r2SCAN run on Cu2CdGe4S10 (space group I-42d) finished: conventional cell volume (Z = 4) = 1463 Å³, volume per atom = 21.52 Å³
r2SCAN run on lithium nickel nitride (Li5Ni3N3) (space group P-62m) finished: conventional cell volume (Z = 1) = 125.1 Å³
HSE06 run on Lu2C3N6 (space group R32) finished: conventional cell volume (hexagonal axes, 33 atoms) = 509.7 Å³
r2SCAN run on GePN3 (space group P21) finished: conventional cell volume = 119.5 Å³, number of atoms in the cell = 10
PBEsol run on Sc3Zr3Ru3CuPt2 (space group Imm2) finished: conventional cell volume (24 atoms) = 404.8 Å³
PBEsol run on Sn4SSe3 (space group P4/mmm) finished: conventional cell volume = 203.7 Å³, number of atoms in the cell = 8
r2SCAN+SOC run on LuAg2 intermetallic (space group P6/mmm) finished: conventional cell volume (3 atoms) = 62.35 Å³, volume per atom = 20.78 Å³
PBEsol run on InGa2Sb2As (space group P3m1) finished: conventional cell volume = 171.6 Å³, number of formula units Z = 1